PBEsol run on ScZrN2 [#141] finished: phonon-limited resistivity at 300 K along the best direction = 10.64 μΩ cm, ratio of the highest to the lowest resistivity by direction = 1.32, phonon-limited resistivity at 77 K by Ziman's formula = 0.54 μΩ cm, rise of the phonon-limited resistivity with temperature at 300 K = 0.491 % per K, Drude lifetime of the electrons at 300 K = 10.5 fs, plasma energy in PBEsol = 6.34 eV